{"compound": "Zn3RuS8", "space_group": "R-3", "method": "DFT-r2SCAN", "volume of the unit cell (hexagonal axes, Z = 3) [Å³]": 605.9}
{"compound": "NbIrCuAl", "space_group": "F-43m", "method": "PET-OMAD-S (machine-learned potential)", "volume of the unit cell (16 atoms) [Å³]": 231.4}
{"compound": "La3ScAlS7", "space_group": "P63", "method": "DFT-r2SCAN", "volume of the unit cell (Z = 2) [Å³]": 567.1}
{"compound": "SnSTe", "space_group": "P3m1", "method": "rVV10", "volume of the unit cell (3 atoms) [Å³]": 84.48}
{"compound": "α-ThSi2-type LaGe2", "space_group": "I41/amd", "method": "DFT-PBEsol", "volume of the unit cell [Å³]": 279.2, "number of atoms in the cell": 12}
{"compound": "Co2NiIn3", "space_group": "P4/mmm", "method": "DFT-r2SCAN", "volume of the unit cell [Å³]": 90.64, "number of atoms in the cell": 6}
{"compound": "AgTlSSe", "space_group": "I212121", "method": "PET-OMAD-S (machine-learned potential)", "volume of the unit cell (16 atoms) [Å³]": 425.0}
{"compound": "YLuCu2Si2", "space_group": "P-6m2", "method": "DFT-PBEsol", "volume of the unit cell (12 atoms) [Å³]": 209.6, "volume per atom [Å³]": 17.47}
{"compound": "Hf2VRu", "space_group": "P4/mmm", "method": "TM", "remark": "not the ground state", "volume of the unit cell [Å³]": 68.91, "number of atoms in the cell": 4}
{"compound": "YAl4BN6", "space_group": "P3m1", "method": "DFT-PBEsol", "volume of the unit cell (12 atoms) [Å³]": 129.3}
{"compound": "zinc blende CdSe", "space_group": "F-43m", "method": "PW91", "volume of the unit cell (8 atoms) [Å³]": 238.2}
{"compound": "CaFe2ScN3", "space_group": "Pmmn", "method": "DFT-r2SCAN", "volume of the unit cell (56 atoms) [Å³]": 683.8}
{"compound": "WBe8Sn3Si4As16", "space_group": "I-4", "method": "DFT-r2SCAN", "volume of the unit cell (64 atoms) [Å³]": 1306}
{"compound": "C13H13NO2", "space_group": "Cc", "method": "r2SCAN+rVV10", "volume of the unit cell (Z = 4) [Å³]": 965.1}
{"compound": "CrBiO4", "space_group": "Cmcm", "method": "SevenNet-0 (machine-learned potential)", "volume of the unit cell (Z = 4) [Å³]": 317.0}
{"compound": "ZrTaSi", "space_group": "I4/mmm", "method": "DFT-HSE06", "volume of the unit cell [Å³]": 216.7, "number of formula units Z": 4}
{"compound": "Ba3Bi4O9", "space_group": "R32", "method": "vdW-DF-C09", "volume of the unit cell (hexagonal axes) [Å³]": 901.0, "number of formula units Z": 3}
{"compound": "W2IrCo", "space_group": "I4/mmm", "method": "DFT-PBEsol", "volume of the unit cell [Å³]": 110.3, "number of atoms in the cell": 8, "volume per atom [Å³]": 13.79}
{"compound": "K3Ac2BiSe6", "space_group": "C2/m", "method": "r2SCAN+rVV10", "volume of the unit cell [Å³]": 783.4, "number of formula units Z": 2}
{"compound": "Hf2IrSi2", "space_group": "P4/mbm", "method": "DFT-r2SCAN", "volume of the unit cell [Å³]": 161.1, "number of formula units Z": 2}
{"compound": "BiSc4Si2O4", "space_group": "I4/mmm", "method": "DFT-r2SCAN", "volume of the unit cell (Z = 2) [Å³]": 351.8, "volume per atom [Å³]": 15.99}
{"compound": "LaAg2Si2", "space_group": "I4/mmm", "method": "PET-OMat-S (machine-learned potential)", "volume of the unit cell (10 atoms) [Å³]": 199.0}
{"compound": "Ag2PbNpCl8", "space_group": "P-1", "method": "r2SCAN+rVV10", "volume of the unit cell [Å³]": 323.8, "number of formula units Z": 1}
{"compound": "beta-cristobalite SiO2", "space_group": "Fd-3m", "method": "DFT-PBEsol", "volume of the unit cell [Å³]": 411.1, "number of formula units Z": 8}
{"compound": "Ni2AgCuIn2", "space_group": "P3m1", "method": "DFT (LDA)", "volume of the unit cell [Å³]": 86.91, "number of formula units Z": 1, "volume per atom [Å³]": 14.49}
{"compound": "ZnTh2TiP2N8", "space_group": "C2", "method": "DFT-r2SCAN", "volume of the unit cell [Å³]": 340.5, "number of atoms in the cell": 28, "volume per atom [Å³]": 12.16}
{"compound": "Mg4SnGe", "space_group": "P4/mmm", "method": "DFT-PBEsol", "volume of the unit cell [Å³]": 140.6, "number of atoms in the cell": 6}
{"compound": "Mg2Ag3", "space_group": "P42/m", "method": "DFT-r2SCAN", "volume of the unit cell [Å³]": 360.2, "number of formula units Z": 4}
{"compound": "BaPdHgIn", "space_group": "R3m", "method": "DFT-r2SCAN", "volume of the unit cell (hexagonal axes) [Å³]": 347.9, "number of atoms in the cell": 12}
{"compound": "SrLaAl4", "space_group": "Imm2", "method": "DFT-r2SCAN", "volume of the unit cell (Z = 2) [Å³]": 294.8}
{"compound": "NbW6", "space_group": "Fmmm", "method": "GFN1-xTB (tight binding)", "volume of the unit cell [Å³]": 473.7, "number of formula units Z": 4}
{"compound": "Ga4SbAs3", "space_group": "P-43m", "method": "CHGNet 0.3.0 (machine-learned potential)", "volume of the unit cell [Å³]": 202.7, "number of formula units Z": 1, "volume per atom [Å³]": 25.33}